Q: What does r2SCAN give for BaMg2Pd2Ga2 (R-3m)?
A: The cell volume V (hexagonal axes) is 454.6 Å³, the number of atoms in the cell is 21 and the volume per atom is 21.65 Å³.